At the DFT-HSE06 level, orthorhombic RuNiCuAl3 (No. 38) shows a cell volume of 157.3 Å³ and a number of formula units Z of 2.
At the MACE-MPA-0 (machine-learned potential) level, tetragonal Co8Ag (No. 139) shows a cell volume of 211.4 Å³ and a number of formula units Z of 2.
At the r²SCAN+rVV10 level, Rb2Cu2PaSe4 (C2/m) shows a cell volume of 470.3 Å³ and a number of atoms in the cell of 18.
According to MACE-MPA-0 (machine-learned potential), Sc3TiCu4 (P4/mmm) has a cell volume (Z = 1) of 133.6 Å³.
According to PET-OMAD-S (machine-learned potential), Ta2S5 (C2/c) has a cell volume (28 atoms) of 571.7 Å³.
According to PET-OMat-S (machine-learned potential), Sc5SeS5 (P-1) has a cell volume of 217.1 Å³ and a number of formula units Z of 1.
At the DFT-r2SCAN level, tetragonal AlPO4 (No. 82) shows a cell volume of 637.4 Å³ and a number of atoms in the cell of 48.
According to DFT-r2SCAN, orthorhombic CSi7 (No. 25) has a cell volume of 138.4 Å³ and a number of formula units Z of 1.
At the PET-OMat-S (machine-learned potential) level, orthorhombic GeSi3 (No. 63) shows a cell volume of 338.1 Å³ and a number of formula units Z of 4.
At the DFT-r2SCAN level, monoclinic Ag5Zn5Ga2 (No. 12) shows a cell volume (24 atoms) of 377.3 Å³.
At the TPSS level, cubic double perovskite ScPb2TaO6 shows a cell volume of 544.7 Å³ and a number of formula units Z of 4.
At the mBEEF level, monoclinic In4NP2As (No. 8) shows a cell volume of 377.4 Å³ and a number of atoms in the cell of 16.
At the DFT-PBEsol level, monoclinic YPbGe (No. 6) shows a cell volume of 144.0 Å³, a number of atoms in the cell of 6 and a volume per atom of 24.00 Å³.
According to DFT-HSE06, monoclinic InGa2P2Sb (No. 8) has a cell volume (24 atoms) of 597.9 Å³.
At the MACE-MPA-0 (machine-learned potential) level, CuGaOTe (P3m1) shows a cell volume (Z = 1) of 77.29 Å³.
According to MACE-MPA-0 (machine-learned potential), orthorhombic HfBi2 (No. 62) has a cell volume of 322.7 Å³, a number of atoms in the cell of 12 and a volume per atom of 26.89 Å³.
According to MACE-MPA-0 (machine-learned potential), trigonal Fe2Al2Si (No. 164) has a cell volume of 66.52 Å³, a number of atoms in the cell of 5 and a volume per atom of 13.30 Å³.
According to DFT-PBEsol, tetragonal Li2BaNb2O7 (No. 139) has a cell volume of 285.1 Å³ and a number of formula units Z of 2.
At the DFT-PBEsol level, monoclinic BaZrAl8 (No. 12) shows a cell volume of 408.0 Å³ and a number of atoms in the cell of 20.
According to DFT-r2SCAN, tetragonal Mg2Ni5AlB2 (No. 127) has a cell volume of 218.4 Å³ and a number of atoms in the cell of 20.
According to DFT-r2SCAN, HfPd8Sb2 (Immm) has a cell volume of 372.5 Å³ and a number of formula units Z of 2.
According to GFN1-xTB (tight binding), orthorhombic PbSi3C2Ge2 (No. 35) has a cell volume of 276.5 Å³ and a number of atoms in the cell of 16.
At the DFT-r2SCAN level, Ru2Nb2O5 (P21/m) shows a cell volume of 252.4 Å³ and a number of formula units Z of 2.
According to PBEsol+D3(BJ), tetragonal MgCdS2 (No. 115) has a cell volume of 93.48 Å³, a number of formula units Z of 1 and a volume per atom of 23.37 Å³.